Computed values

At the DFT-LDA level, the neutral K self-interstitial (K_i) in F6KNaTi [P312] (27-atom cell, from the pure elements) (remark: doubtful: it includes the strain energy of another functional's geometry) shows a ΔE_f of -1.58 eV.
According to MACE-MPA-0 (machine-learned potential), a neutral Y vacancy (VY) in Ni2YZn3 [P6/mmm] (36-atom cell, from the pure elements) has a ΔE_f of 3.53 eV.
At the r2SCAN+rVV10 level, a neutral Li vacancy (VLi) in FeLiMgO3 [C2] (36-atom cell, from the pure elements) shows a ΔE_f of 3.99 eV.
At the r2SCAN+D3(BJ)-ATM level, a neutral Ag vacancy (VAg) (11-fold site) in Ag5F8In [I-4] (28-atom cell, from the pure elements) (remark: doubtful: it includes the strain energy of another functional's geometry) shows a ΔE_f of 0.97 eV.
At the PET-OMat-S (machine-learned potential) level, a neutral Sr vacancy (VSr) (8-fold site) in Ge2NiSr2 [C2/m] (30-atom cell, from the pure elements) shows a ΔE_f of 2.15 eV.
According to r²SCAN, a neutral In vacancy in In7GaO12 [C2/c] (site 4e at 0 0.22 0.25, In-rich) has a ΔE_f of 8.33 eV.
At the HSE level, a neutral Pt vacancy (VPt) (site 1 of 5) in PdPt14W [P4/mmm] (32-atom cell, from the pure elements) (remark: doubtful: it includes the strain energy of another functional's geometry) shows a ΔE_f of 1.04 eV.
According to HSE, a neutral Al vacancy (VAl) (site 1 of 3) in ordered Ga0.4Al0.6As0.8Sb0.2 [Imm2] (30-atom cell, from the pure elements) (remark: doubtful: it includes the strain energy of another functional's geometry) has a ΔE_f of 4.81 eV.
At the r2SCAN+D3(BJ) level, a neutral Cu-on-Se antisite (CuSe) in Cs4CuKO2Se [P4/mmm] (36-atom cell, from the pure elements) shows a ΔE_f of 5.40 eV.
At the r2SCAN+rVV10 level, a neutral O vacancy (VO) in AgC2F6O6S2 [P-1] (O-rich) shows a ΔE_f of 2.19 eV.
According to AM05, a neutral Ta vacancy (VTa) (next to 14 Ta) in a sheet of Se2Ta5 (28-atom cell, Se-rich) (remark: doubtful: it includes the strain energy of another functional's geometry) has a ΔE_f of 4.42 eV.
At the GGA-PBEsol level, a neutral Sb vacancy (VSb) in CuSbSe3Sn [P21/m] (24-atom cell, from the pure elements) shows a ΔE_f of 1.04 eV.
At the r²SCAN level, a neutral Mg vacancy (Vac_Mg) in In2MgO6V [R3] (40-atom cell, from the pure elements) (remark: doubtful: the run may have ended in a false, metastable or unconverged electronic or spin state) shows a ΔE_f of 4.83 eV.
At the PET-OMAD-S (machine-learned potential) level, a neutral Hg vacancy (VHg) in Ag2GeHgS2Te2 [Fmm2] (32-atom cell, from the pure elements) shows a ΔE_f of 0.68 eV.
According to GGA-PBEsol, a neutral Zr vacancy (VZr) (site 2 of 2) in CuGaZr [Imm2] (24-atom cell, from the pure elements) has a ΔE_f of 3.41 eV.
According to DFT-LDA, a neutral Ga vacancy (VGa) (site 3 of 4) in AsGa3Sb2 [Pmm2] (24-atom cell, from the pure elements) (remark: doubtful: it includes the strain energy of another functional's geometry) has a ΔE_f of 2.47 eV.
At the TM level, a neutral Fe vacancy (VFe) in FePSe [P21/c] (48-atom cell, from the pure elements) (remark: doubtful: it includes the strain energy of another functional's geometry) shows a ΔE_f of 3.11 eV.
According to HSE, a neutral K vacancy (VK) in CdCsKSn [Amm2] (32-atom cell, from the pure elements) (remark: doubtful: it includes the strain energy of another functional's geometry) has a ΔE_f of 0.93 eV.
At the optB88-vdW level, a neutral Cu vacancy (VCu) (next to 4 Al, 7 Cu and 3 Ru) in Al3Cu7Ru2 [P3m1] (36-atom cell, from the pure elements) (remark: doubtful: it includes the strain energy of another functional's geometry) shows a ΔE_f of 0.05 eV.
According to HSE, a neutral As-on-Ga antisite (site 2 of 2) in In6Ga2As7Sb [Cm] (48-atom cell, from the pure elements) (remark: doubtful: it includes the strain energy of another functional's geometry) has a ΔE_f of 1.87 eV.
At the r²SCAN level, a neutral Se vacancy (VSe) in ordered PuSe0.25S0.75 [Pm-3m] (32-atom cell, from the pure elements) shows a ΔE_f of 4.65 eV.
According to WC, a neutral As vacancy (site 2 of 4) in Ga2AlAs2Sb [Pm] (24-atom cell, from the pure elements) (remark: doubtful: it includes the strain energy of another functional's geometry) has a ΔE_f of 3.39 eV.
According to HSE, a neutral Au vacancy (10-fold site) in MgAu5As [P4/mmm] (28-atom cell, from the pure elements) (remark: doubtful: it includes the strain energy of another functional's geometry) has a ΔE_f of 0.42 eV.
According to PET-OMat-S (machine-learned potential), a neutral Ga vacancy (12-fold site) in Sc3IrGa5 [P31m] (27-atom cell, from the pure elements) has a ΔE_f of 2.22 eV.
At the HSE level, a neutral Nb-on-Ti antisite (NbTi) in C3Nb2Ti2 [P-1] (28-atom cell, from the pure elements) (remark: doubtful: it includes the strain energy of another functional's geometry) shows a ΔE_f of 0.27 eV.
According to r²SCAN, a neutral Y vacancy (VY) in Ga3PtY [I4mm] (Y-rich) has a ΔE_f of 3.97 eV.
At the vdW-DF-C09 level, a neutral In vacancy (VIn) in ordered In0.4Ga0.6As [Cm] (30-atom cell, from the pure elements) (remark: doubtful: it includes the strain energy of another functional's geometry) shows a ΔE_f of 2.64 eV.
At the r²SCAN level, a neutral Ni-on-Nb antisite in Nb6NiAu [Pm-3] (32-atom cell, from the pure elements) shows a ΔE_f of 0.36 eV.
According to r2SCAN+U, a neutral Ba vacancy (VBa) in double perovskite Ba2MnO6W (Ba-rich) has a ΔE_f of 6.82 eV.
According to r2SCAN+SOC, a neutral La vacancy (10-fold site) in La8Ge5Bi [I-4] (28-atom cell, from the pure elements) has a ΔE_f of 2.55 eV.
At the r²SCAN level, a neutral Co vacancy (Vac_Co) in Co2NV4 [Fd-3m] (Co-rich) shows a ΔE_f of 1.31 eV.
According to GGA-PBEsol, a neutral Ti-on-Bi antisite (TiBi) in BiTi7 [I4/mmm] (32-atom cell, Bi-rich) has a ΔE_f of 0.88 eV.